First-principles data

[DFT (r2SCAN)] Cr2 Ir1 Ni5 [Pbam, #55]: formation energy relative to the convex hull = 29 meV atom⁻¹, cohesive energy = 4.70 eV atom⁻¹, DOS at the Fermi level = 0.94 per eV per atom, Sommerfeld parameter γ from the bare DOS at E_F = 17.68 mJ/(mol K²), mass per unit volume = 10.63 g/cc, formation energy per atom including spin-orbit coupling = -0.035 eV atom⁻¹